Calculated properties

a-Si–As–Te–Se (9 at.% Si, 17 at.% As, 34.8 at.% Te and 39.2 at.% Se) | r2SCAN+D3 (remark: a learned potential made the glass) | computed gap without tail states 1.274 eV
CdTe₀.₃₇₅Se₀.₆₂₅ in P6₃mc, #186, random mixed crystal | r2SCAN+rVV10 | mixing enthalpy 10.6 meV per atom | regular-solution coefficient of the mixing energy 0.091 eV per shared site | crystal density 5.69 g/cm³ | departure of the cell volume from Vegard's law (positive if larger) -0.2 %
Ca₃InO in Pm-3m, #221, (100) surface plane | DFT (r2SCAN) (remark: on the Ca2O side of (100), next to Ca) | r2SCAN H₂(g) dissociative chemisorption barrier 0.302 eV | energy of the H₂ dissociation transition state with the r2SCAN functional 0.30 eV
Na2PtS2 in Cmc21 | DFT (r2SCAN) | u_rms(S) along a at 298 K 0.087 Å | b-axis RMS displacement of S at 298 K 0.115 Å | rms displacement of S along c at 298 K 0.102 Å